Simulation summary

At the TASK level, rock salt lanthanum monophosphide (No. 225) (using the r2SCAN-rVV10 relaxed structure) shows a computed minimum direct energy gap of 0.80 eV.